Calculated properties

With DFT-r2SCAN, we obtain for the Ba-Ag-Ga-Sn compound Ba2AgGa4Sn3 (P-4m2) a resistivity × MFP, worst axis of 68.2 ×10⁻¹⁶ Ω m². With DFT-r2SCAN, we obtain for Ca2Ni4GeP3 (P-4m2) a resistivity × MFP, worst axis of 15.1 ×10⁻¹⁶ Ω m². Calculations on the W-Rh-Pd compound WRh2Pd (Pmmn) with DFT-r2SCAN yield a resistivity × MFP, worst axis of 19.5 ×10⁻¹⁶ Ω m². With DFT-r2SCAN, we obtain for MgZrRh (Pnma) a resistivity × MFP, worst axis of 24.0 ×10⁻¹⁶ Ω m². Calculations on barium cobalt germanide (BaCo4Ge6) (I-42m) with DFT-r2SCAN yield a resistivity × MFP, worst axis of 65.9 ×10⁻¹⁶ Ω m² and a spin polarization of the current of 14 %. Calculations on the Ca-Pt-Ag compound Ca6Pt5Ag (Cmmm) with DFT-r2SCAN yield a resistivity × MFP, worst axis of 29.5 ×10⁻¹⁶ Ω m². With DFT-r2SCAN, we obtain for sodium copper selenide (NaCu6Se4) (R-3m) a resistivity × MFP, worst axis of 336 ×10⁻¹⁶ Ω m². Calculations on iron boride (Fe7B3) (P63mc) with DFT-r2SCAN yield a resistivity × MFP, worst axis of 24.2 ×10⁻¹⁶ Ω m² and a spin polarization of the current of 68 %. With DFT-r2SCAN, we obtain for the Sc-Mg-Zr compound Sc3MgZr4 (P-1) a resistivity × MFP, worst axis of 30.3 ×10⁻¹⁶ Ω m². Calculations on Ca3Ni2Si2 (Pbcm) with DFT-r2SCAN yield a resistivity × MFP, worst axis of 123 ×10⁻¹⁶ Ω m². With DFT-r2SCAN, we obtain for the Y-Hf-Pt compound YHfPt (Pnma) a resistivity × MFP, worst axis of 31.6 ×10⁻¹⁶ Ω m². Calculations on calcium lanthanum aluminum nitride (CaLa2AlN) (P4/mmm) with r²SCAN+rVV10 yield a resistivity × MFP, worst axis of 48.3 ×10⁻¹⁶ Ω m². Calculations on the Sc-Ru-Rh-Al compound ScRuRhAl (Pmmm) with DFT-r2SCAN yield a resistivity × MFP, worst axis of 12.9 ×10⁻¹⁶ Ω m². Calculations on the Mo-Zn compound MoZn3 (Cmmm) with DFT-r2SCAN yield a resistivity × MFP, worst axis of 39.9 ×10⁻¹⁶ Ω m². With DFT-r2SCAN, we obtain for Ag3Bi (P63/mmc) a resistivity × MFP, worst axis of 17.2 ×10⁻¹⁶ Ω m². With DFT-r2SCAN, we obtain for praseodymium iridium boride (PrIr4B4) (P42/n) a resistivity × MFP, worst axis of 51.9 ×10⁻¹⁶ Ω m². Calculations on Ag3GeCl2F6 (C2/m) with DFT-r2SCAN yield a resistivity × MFP, worst axis of 148 ×10⁻¹⁶ Ω m² and a spin polarization of the current of -73 %. Calculations on the Cr-Ir compound CrIr5 (P-62m) with DFT-r2SCAN yield a resistivity × MFP, worst axis of 13.2 ×10⁻¹⁶ Ω m². Calculations on nickel aluminum silicide (Ni12Al3Si) (P4/mmm) with DFT-r2SCAN yield a resistivity × MFP, worst axis of 18.4 ×10⁻¹⁶ Ω m² and a spin polarization of the current of 13 %. Calculations on the Zr-Ti-Ga compound ZrTi4Ga2 (Cmmm) with DFT-r2SCAN yield a resistivity × MFP, worst axis of 53.9 ×10⁻¹⁶ Ω m². Calculations on the La-Ni-Ga compound La8NiGa2 (C2/m) with DFT-r2SCAN yield a resistivity × MFP, worst axis of 37.6 ×10⁻¹⁶ Ω m². Calculations on the Zr-Ta-In compound Zr12TaIn3 (P4/mmm) with DFT-r2SCAN yield a resistivity × MFP, worst axis of 27.1 ×10⁻¹⁶ Ω m². Calculations on the Lu-Rh compound Lu5Rh3 (P63/mcm) with DFT-r2SCAN yield a resistivity × MFP, worst axis of 29.0 ×10⁻¹⁶ Ω m² and a spin polarization of the current of -16 %. With DFT-r2SCAN, we obtain for the Sc-Pt-Ga compound ScPt6Ga (P4/mmm) a resistivity × MFP, worst axis of 11.6 ×10⁻¹⁶ Ω m².